DFT results

[r2SCAN+rVV10] La3Bi2Se (P-3m1, No. 164): mean La Bader volume = 24.7 Å³, mean Bi Bader volume = 45.7 Å³, mean Se Bader volume = 35.4 Å³
[r2SCAN+U] NiV2Te2O10 (P-1, No. 2): m*_DOS (electrons) = 11 mₑ, effective DOS N_c (T = 300 K) = 8.7e+20 cm⁻³, ΔE to next CB (same spin) = 0.00 eV, hole effective mass = 1.5 mₑ, DOS effective mass m*_DOS (holes) = 2.0 mₑ, N_V (300 K) = 7.3e+19 cm⁻³